Calculated properties

When CsV3O6(SeO3)2 in P63 is calculated with r²SCAN, the unit cell volume (36 atoms) is 515.5 Å³.

We ran SevenNet-0 (machine-learned potential) on Ni<sub>2</sub>PtPd in C2/m and found that its unit cell volume (Z = 2) is 107.9 Å³.

We ran r2SCAN+rVV10 on Te<sub>7</sub>S<sub>2</sub> in C2 and found that its cell volume (Z = 2) is 570.6 Å³ and its volume per atom is 31.70 Å³.

We ran HSEsol on CsMgAuSe2 in Cmme and found that its unit cell volume is 583.0 Å³ and its number of atoms in the cell is 20.

When TaMoN<sub>2</sub> in P-3m1 is calculated with SevenNet-0 (machine-learned potential), the unit cell volume is 42.25 Å³ and the number of atoms in the cell is 4.

When Nb<sub>2</sub>PSe<sub>2</sub> in R3m is calculated with r²SCAN, the cell volume (hexagonal axes) is 301.4 Å³ and the number of atoms in the cell is 15.

When BaSrS12 in C2 is calculated with GGA-PBEsol, the unit cell volume (28 atoms) is 704.2 Å³.

When MoGeNi in I4mm is calculated with GGA-PBEsol, the volume of the conventional unit cell (Z = 2) is 79.11 Å³.

We ran HSE on YZrNb<sub>2</sub>Ge<sub>2</sub> in P4mm and found that its cell volume V (6 atoms) is 118.4 Å³.

When WNiB<sub>2</sub> in Pnma is calculated with r²SCAN, the unit-cell volume is 145.3 Å³ and the number of atoms in the cell is 16.

When Hg<sub>3</sub>ZnS<sub>4</sub> in R3m is calculated with HISS, the unit-cell volume (hexagonal axes, 24 atoms) is 573.5 Å³.

When A-type praseodymium sesquioxide in P-3m1 is calculated with r²SCAN, the unit-cell volume is 79.55 Å³ and the number of atoms in the cell is 5.